{"compound": "Sn2InTe4", "space_group": "P2/m, monoclinic", "method": "PBEsol", "unit cell volume (Z = 1) [Å³]": 222.4, "volume per atom [Å³]": 31.77}
{"compound": "LaZn4In", "space_group": "Cmmm, orthorhombic", "method": "HSE03", "unit cell volume (12 atoms) [Å³]": 239.8}
{"compound": "ordered Si0.75Ge0.25O2", "space_group": "C2, monoclinic", "method": "MACE-MPA-0 (machine-learned potential)", "unit cell volume (24 atoms) [Å³]": 376.8, "volume per atom [Å³]": 15.70}
{"compound": "Y2Sc4In2PN", "space_group": "I4/mmm", "method": "r2SCAN", "unit cell volume [Å³]": 440.6, "number of formula units Z": 2}
{"compound": "Ti6W3Ni2Pd", "space_group": "Immm", "method": "HSE06", "unit cell volume [Å³]": 354.5, "number of atoms in the cell": 24}
{"compound": "delafossite RhPdO2", "method": "OFR2", "unit cell volume (hexagonal axes) [Å³]": 142.8, "number of formula units Z": 3}
{"compound": "rock-salt RbH", "method": "r2SCAN+rVV10", "unit cell volume [Å³]": 210.4, "number of atoms in the cell": 8}
{"compound": "InAl2NAs2", "space_group": "Imm2, orthorhombic", "method": "SOGGA", "unit cell volume [Å³]": 233.6, "number of formula units Z": 2}
{"compound": "SnHg5SeTe5", "space_group": "Pm", "method": "r2SCAN", "unit cell volume (Z = 1) [Å³]": 349.2}
{"compound": "MgSnSe", "space_group": "R-3m, rhombohedral", "method": "r2SCAN+rVV10", "unit cell volume (hexagonal axes) [Å³]": 535.1, "number of atoms in the cell": 18, "volume per atom [Å³]": 29.73}
{"compound": "rock-salt TaC", "space_group": "Fm-3m", "method": "HSE06", "unit cell volume [Å³]": 88.05, "number of atoms in the cell": 8, "volume per atom [Å³]": 11.01}
{"compound": "18H-SiC", "space_group": "P3m1", "method": "PET-MAD-S 1.6 (machine-learned potential)", "unit cell volume [Å³]": 372.8, "number of atoms in the cell": 36}
{"compound": "Pb3Bi2Ge3O12", "space_group": "P63/m", "method": "r2SCAN", "unit cell volume [Å³]": 626.8, "number of formula units Z": 2, "volume per atom [Å³]": 15.67}
{"compound": "BSe", "space_group": "P-3m1", "method": "HSE06+D3", "unit cell volume (Z = 2) [Å³]": 66.38, "volume per atom [Å³]": 16.59}
{"compound": "monteponite (CdO)", "method": "CHGNet 0.3.0 (machine-learned potential)", "unit cell volume [Å³]": 109.2, "number of formula units Z": 4}
{"compound": "wolframite-type MgWO4", "space_group": "P2/c", "method": "r2SCANh", "unit cell volume [Å³]": 130.1, "number of formula units Z": 2}